Computed values

## Tl3Mn2SnBr9 [P-3m1, No. 164]
r²SCAN+U+rVV10 results
magnitude of the Mn spin magnetic moment with spin-orbit coupling: 4.46 Bohr magnetons

## I-42d ZnGeAs2(110) on F-43m GaAs(110)
r²SCAN+rVV10 results
interface separation energy: 1.67 J m-2
shortest film–substrate distance: 2.42 Å
interfacial dipole: 0.0766 eV

## Rb2PbSe2O8 [R-3m, No. 166]
revTPSS results
volume: 16.6 A^3/atom

## LiHSO4 (lithium hydrogen sulfate) [P21/c, No. 14]
r²SCAN+rVV10 results
single-axis rms displacement u_rms (Li, 0 K): 0.088 Å
single-axis rms displacement u_rms (H, 0 K): 0.131 Å
single-axis rms displacement u_rms (S, 0 K): 0.049 Å
single-axis rms displacement u_rms (O, 0 K): 0.071 Å